DFT results

- Th2Ru3Ir3B4 (Imm2, no. 44): r²SCAN largest atom-resolved magnetic moment 0.07 μ_B, volume magnetization μ_0M 0.02 T, absolute DOS spin polarization at E_F 8 %
- Mn2Se3 (P-3m1, no. 164): r²SCAN volume magnetization μ_0M 0.86 T, absolute DOS spin polarization at E_F 100 %, energy of the lowest non-ferromagnetic order relative to the ferromagnetic state 10 meV per magnetic atom
- AuCuSn2 (P-3m1): GGA-PBEsol formation energy per atom -0.15 eV/atom
- Zr2SSe3 (Cm), sheet, 1 layer: r2SCAN+D3(BJ) cleaving energy 0.34 J/m^2
- MnP2O7 (P21, no. 4): r²SCAN cell volume per atom 11.9 A^3/atom
- corundum-type indium oxide, (0001) slab, thickness t = 12.1 Å: GGA-PBEsol E_vac − E_VBM 6.39 eV [measured: In2O3 (Ia-3): surface ionisation energy = 8.15 eV]
- KAgH2 (I-42d, no. 122): HSE calculated energy gap 3.22 eV
- CaYGeH (P-6m2): LDA cell volume per atom 20.8 A^3/atom
- Pd3As5Br21 (P-1, no. 2): r2SCAN+rVV10 signed distance to the hull of all other phases (positive above) 23 meV per atom
- Ni2Mn3F10 (C2/m, no. 12): r2SCAN+U mass per unit volume 4.34 g/cm³, signed distance to the hull of all other phases (positive above) 40 meV per atom
- GdPd7B (F-43m, no. 216): r²SCAN formation energy per atom -0.51 eV/atom
- B2AsSb (P-4m2, no. 115), under biaxial strain of +1.2% in the (001) plane: PBEsol on HSE06 bands + spin-orbit coupling (remark: doubtful) directionally averaged electron mobility at 300 K 1067 cm²/Vs, average electron mobility μ_e parallel to the strain plane at 300 K 1497 cm²/Vs, electron drift mobility at 300 K, perpendicular to the strain plane 207.6 cm²/Vs
- Al3P2Sb (I-4m2), +1.6% biaxial strain in the (001) plane, other dimensions held: GGA-PBEsol elastic strain energy 5.801 meV per atom, mean in-plane stress (negative in compression) 2.485 GPa
- MgRhAs (P63/mmc): r²SCAN cell volume per atom 16.0 A^3/atom
- defect chalcopyrite ZnGa2Te4 (I-4): r2SCAN+rVV10 mass per unit volume 5.64 g/cm³, signed distance to the hull of all other phases (positive above) -18 meV per atom, cohesive energy of the solid 2.98 eV/atom [measured: density = 5.67 g/cm³ (defect chalcopyrite, structure uncertain)]
- MgNbAu2Sn2 (I-42d, no. 122): r²SCAN cell volume per atom 21.8 A^3/atom